First-principles data

HSE06 hybrid DFT run on 4H-SiC [P63mc, No. 186], complex of a substitutional vanadium impurity at the silicon site and a substitutional gallium impurity at the silicon site finished: binding energy (positive if they attract) (Ga_Si(-1) + V_Si(+1) → Ga_Si–V_Si(0)) = 0.63 eV, binding energy (positive if they attract) (Ga_Si(-1) + V_Si(0) → Ga_Si–V_Si(-1)) = 0.14 eV, binding energy (positive if they attract) (Ga_Si(-1) + V_Si(-1) → Ga_Si–V_Si(-2)) = -0.48 eV
HSE06 hybrid DFT run on SrTiF5 [C2/c, No. 15], at 6 GPa finished: computed band gap = 3.32 eV